r2SCAN predicts that Sc2MgRh3 (space group P-3m1, no. 164) has a σ_abs/V for a small spherical nanoparticle in water at λ = 400–700 nm of 23 μm²/μm³ and a σ_abs/V for a small spherical nanoparticle in water at λ = 700–1350 nm of 4.9 μm²/μm³.

r2SCAN gives ScCoBi (space group F-43m, no. 216) a σ_abs/V for a small spherical nanoparticle in water at λ = 400–700 nm of 11 μm²/μm³ and a σ_abs/V for a small spherical nanoparticle in water at λ = 700–1350 nm of 6.2 μm²/μm³.

r2SCAN gives Ba2MgGa4Ge3 (space group P-4m2, no. 115) a σ_abs/V for a small spherical nanoparticle in water at λ = 400–700 nm of 13 μm²/μm³ and a σ_abs/V for a small spherical nanoparticle in water at λ = 700–1350 nm of 4.2 μm²/μm³.

r2SCAN predicts that TaNi2Ir (space group Amm2, no. 38) has a σ_abs/V for a small spherical nanoparticle in water at λ = 400–700 nm of 8.3 μm²/μm³ and a σ_abs/V for a small spherical nanoparticle in water at λ = 700–1350 nm of 2.8 μm²/μm³.

r2SCAN gives CuAl2-type Zr2Rh a σ_abs/V for a small spherical nanoparticle in water at λ = 400–700 nm of 14 μm²/μm³ and a σ_abs/V for a small spherical nanoparticle in water at λ = 700–1350 nm of 4.5 μm²/μm³.

r2SCAN gives Sr3Ni4Ga4 (space group I-43m, no. 217) a σ_abs/V for a small spherical nanoparticle in water at λ = 400–700 nm of 23 μm²/μm³ and a σ_abs/V for a small spherical nanoparticle in water at λ = 700–1350 nm of 7.6 μm²/μm³.

r2SCAN gives NiAs-type CrTe (space group P63/mmc) a σ_abs/V for a small spherical nanoparticle in water at λ = 400–700 nm of 16 μm²/μm³ and a σ_abs/V for a small spherical nanoparticle in water at λ = 700–1350 nm of 17 μm²/μm³.

r2SCAN gives Pt4AgAu4 (space group I4/mmm, no. 139) a σ_abs/V for a small spherical nanoparticle in water at λ = 400–700 nm of 18 μm²/μm³ and a σ_abs/V for a small spherical nanoparticle in water at λ = 700–1350 nm of 4.0 μm²/μm³.

r²SCAN+rVV10 predicts that Y5Sb4S (space group I4/m, no. 87) has a σ_abs/V for a small spherical nanoparticle in water at λ = 400–700 nm of 12 μm²/μm³ and a σ_abs/V for a small spherical nanoparticle in water at λ = 700–1350 nm of 4.9 μm²/μm³.

r2SCAN gives ScHfIn6 (space group P4/mmm, no. 123) a σ_abs/V for a small spherical nanoparticle in water at λ = 400–700 nm of 14 μm²/μm³ and a σ_abs/V for a small spherical nanoparticle in water at λ = 700–1350 nm of 4.5 μm²/μm³.

r2SCAN gives CuGePSe (space group R3m, no. 160) a σ_abs/V for a small spherical nanoparticle in water at λ = 400–700 nm of 7.0 μm²/μm³ and a σ_abs/V for a small spherical nanoparticle in water at λ = 700–1350 nm of 5.1 μm²/μm³.

r2SCAN predicts that Mg6Ag5 (space group Immm, no. 71) has a σ_abs/V for a small spherical nanoparticle in water at λ = 400–700 nm of 15 μm²/μm³ and a σ_abs/V for a small spherical nanoparticle in water at λ = 700–1350 nm of 2.0 μm²/μm³.